DFT results

## intermetallic TiV2Nb2Cr2 (No. 12)
HSE results
mean atomic volume: 14.4 Å^3/atom

## ordered KScTe0.5Se0.5S (No. 8)
MACE-MPA-0 (machine-learned potential) results
mean atomic volume: 26.5 Å^3/atom

## Fe21Pd7N6 (iron palladium nitride) (No. 148)
r²SCAN results
mean atomic volume: 11.6 Å^3/atom

## Ca4NiAu (C2/c)
r²SCAN results
mean atomic volume: 28.5 Å^3/atom

## intermetallic Y3Mg5 (No. 65)
r²SCAN results
mean atomic volume: 26.4 Å^3/atom

## Hg3Cd5As4Br4 (Pmm2)
r2SCAN+rVV10 results
mean atomic volume: 30.1 Å^3/atom

## ordered Cd0.25Hg0.5Zn0.25Te0.5S0.5 (No. 8)
rev-vdW-DF2 results
mean atomic volume: 29.4 Å^3/atom

## intermetallic ZrVCu2Sn4 (No. 99)
r²SCAN results
mean atomic volume: 18.9 Å^3/atom

## intermetallic Ag4Pb (No. 166)
GGA-PBEsol results
mean atomic volume: 19.3 Å^3/atom

## intermetallic Au2AgIn (No. 139)
r²SCAN results
mean atomic volume: 18.4 Å^3/atom

## NaScGa2I6 (sodium scandium gallium iodide) (No. 146)
r2SCAN+rVV10 results
mean atomic volume: 37.2 Å^3/atom

## La4Ag (I4/m)
r²SCAN results
mean atomic volume: 34.2 Å^3/atom

## Ra3MgTa2O9 (radium magnesium tantalum oxide) (No. 164)
r²SCAN results
mean atomic volume: 14.3 Å^3/atom

## LaNiO4 (lanthanum nickel oxide) (No. 2), +2% [001] uniaxial strain
HISS results
mean atomic volume: 12.8 Å^3/atom

## Ag2CuSbS4 (I-42m)
HSE results
mean atomic volume: 22.8 Å^3/atom

## ZrGe (zirconium germanide) (No. 62), -1.5% biaxial strain parallel to (001)
r²SCAN results
mean atomic volume: 18.4 Å^3/atom